Calculated properties

Calculations on MnTiN2 (space group I41/amd) with r2SCAN yield a plasma energy ħω_p of 4.93 eV, a root mean square (RMS) electron velocity on the Fermi surface of 5.48 ×10⁵ m/s, a resistivity–mean free path product (ρλ) of 11.7 ×10⁻¹⁶ Ω m², a minimum plasma frequency of 2.97 eV, a maximum Drude plasma frequency of 5.67 eV and a ρλ product along the best axis of 9.02 ×10⁻¹⁶ Ω m².

With r2SCAN, we obtain for CoPtGa2 (space group P4/mmm) a plasma energy ħω_p of 6.14 eV, a root mean square (RMS) electron velocity on the Fermi surface of 7.75 ×10⁵ m/s, a resistivity–mean free path product (ρλ) of 10.5 ×10⁻¹⁶ Ω m², a minimum plasma frequency of 5.53 eV, a maximum Drude plasma frequency of 6.42 eV and a ρλ product along the best axis of 9.55 ×10⁻¹⁶ Ω m².

With r2SCAN, we obtain for LiSmGe2 (space group Pnma) a plasma energy ħω_p of 2.75 eV, a root mean square (RMS) electron velocity on the Fermi surface of 4.26 ×10⁵ m/s, a resistivity–mean free path product (ρλ) of 29.4 ×10⁻¹⁶ Ω m², a minimum plasma frequency of 2.11 eV, a maximum Drude plasma frequency of 3.71 eV and a ρλ product along the best axis of 17.7 ×10⁻¹⁶ Ω m².

Calculations on NbPt2Cu (space group Pmmn) with r2SCAN yield a plasma energy ħω_p of 3.96 eV, a root mean square (RMS) electron velocity on the Fermi surface of 4.58 ×10⁵ m/s, a resistivity–mean free path product (ρλ) of 15.2 ×10⁻¹⁶ Ω m², a minimum plasma frequency of 3.77 eV, a maximum Drude plasma frequency of 4.23 eV and a ρλ product along the best axis of 14.4 ×10⁻¹⁶ Ω m².

Calculations on filled β-Mn-type Mo3Ni2N with r2SCAN yield a plasma energy ħω_p of 1.51 eV, a root mean square (RMS) electron velocity on the Fermi surface of 1.75 ×10⁵ m/s and a resistivity–mean free path product (ρλ) of 41.0 ×10⁻¹⁶ Ω m².

With r2SCAN, we obtain for Y2NbPt4Ge3 (space group P-4m2) a plasma energy ħω_p of 2.25 eV, a root mean square (RMS) electron velocity on the Fermi surface of 2.47 ×10⁵ m/s, a resistivity–mean free path product (ρλ) of 28.2 ×10⁻¹⁶ Ω m², a minimum plasma frequency of 1.84 eV, a maximum Drude plasma frequency of 2.43 eV and a ρλ product along the best axis of 24.8 ×10⁻¹⁶ Ω m².

With r2SCAN, we obtain for GaHf4S8 (space group R-3m) a plasma energy ħω_p of 2.16 eV, a root mean square (RMS) electron velocity on the Fermi surface of 3.66 ×10⁵ m/s, a resistivity–mean free path product (ρλ) of 40.0 ×10⁻¹⁶ Ω m², a minimum plasma frequency of 0.44 eV, a maximum Drude plasma frequency of 2.63 eV and a ρλ product along the best axis of 27.1 ×10⁻¹⁶ Ω m².

Calculations on LaNi2Al (space group Pmmn) with r2SCAN yield a plasma energy ħω_p of 3.36 eV, a root mean square (RMS) electron velocity on the Fermi surface of 4.03 ×10⁵ m/s, a resistivity–mean free path product (ρλ) of 19.0 ×10⁻¹⁶ Ω m², a minimum plasma frequency of 2.26 eV, a maximum Drude plasma frequency of 3.84 eV and a ρλ product along the best axis of 14.1 ×10⁻¹⁶ Ω m².

Calculations on SrIr (space group R-3m) with r2SCAN+rVV10 yield a plasma energy ħω_p of 3.17 eV, a root mean square (RMS) electron velocity on the Fermi surface of 4.16 ×10⁵ m/s, a resistivity–mean free path product (ρλ) of 22.0 ×10⁻¹⁶ Ω m², a minimum plasma frequency of 0.93 eV, a maximum Drude plasma frequency of 3.83 eV and a ρλ product along the best axis of 15.2 ×10⁻¹⁶ Ω m².

Calculations on MgZrAs2 (space group R-3m) with r2SCAN yield a plasma energy ħω_p of 2.63 eV, a root mean square (RMS) electron velocity on the Fermi surface of 5.80 ×10⁵ m/s, a resistivity–mean free path product (ρλ) of 42.2 ×10⁻¹⁶ Ω m², a minimum plasma frequency of 2.35 eV, a maximum Drude plasma frequency of 2.75 eV and a ρλ product along the best axis of 39.0 ×10⁻¹⁶ Ω m².

With r2SCAN, we obtain for CoPt (space group I41/amd) a plasma energy ħω_p of 6.02 eV, a root mean square (RMS) electron velocity on the Fermi surface of 5.21 ×10⁵ m/s, a resistivity–mean free path product (ρλ) of 8.21 ×10⁻¹⁶ Ω m², a minimum plasma frequency of 5.79 eV, a maximum Drude plasma frequency of 6.45 eV and a ρλ product along the best axis of 7.12 ×10⁻¹⁶ Ω m².

With r2SCAN, we obtain for Sc2ZrO (space group Cmmm) a plasma energy ħω_p of 2.51 eV, a root mean square (RMS) electron velocity on the Fermi surface of 2.34 ×10⁵ m/s, a resistivity–mean free path product (ρλ) of 19.5 ×10⁻¹⁶ Ω m², a minimum plasma frequency of 1.67 eV, a maximum Drude plasma frequency of 3.09 eV and a ρλ product along the best axis of 13.0 ×10⁻¹⁶ Ω m².

With r2SCAN, we obtain for UIrSi3 (space group I4mm) a plasma energy ħω_p of 2.21 eV, a root mean square (RMS) electron velocity on the Fermi surface of 3.00 ×10⁵ m/s, a resistivity–mean free path product (ρλ) of 32.5 ×10⁻¹⁶ Ω m², a minimum plasma frequency of 2.11 eV, a maximum Drude plasma frequency of 2.41 eV and a ρλ product along the best axis of 30.8 ×10⁻¹⁶ Ω m².

With r2SCAN, we obtain for ThAgSn (space group P63/mmc) a plasma energy ħω_p of 2.84 eV, a root mean square (RMS) electron velocity on the Fermi surface of 3.86 ×10⁵ m/s, a resistivity–mean free path product (ρλ) of 24.4 ×10⁻¹⁶ Ω m², a minimum plasma frequency of 2.16 eV, a maximum Drude plasma frequency of 3.86 eV and a ρλ product along the best axis of 13.0 ×10⁻¹⁶ Ω m².

Calculations on ScCoNiZn (space group F-43m) with r2SCAN yield a plasma energy ħω_p of 3.69 eV, a root mean square (RMS) electron velocity on the Fermi surface of 4.83 ×10⁵ m/s and a resistivity–mean free path product (ρλ) of 18.6 ×10⁻¹⁶ Ω m².

Calculations on Hf6CN (space group P-31c) with r2SCAN yield a plasma energy ħω_p of 2.18 eV, a root mean square (RMS) electron velocity on the Fermi surface of 2.14 ×10⁵ m/s, a resistivity–mean free path product (ρλ) of 24.0 ×10⁻¹⁶ Ω m², a minimum plasma frequency of 2.17 eV, a maximum Drude plasma frequency of 2.19 eV and a ρλ product along the best axis of 24.0 ×10⁻¹⁶ Ω m².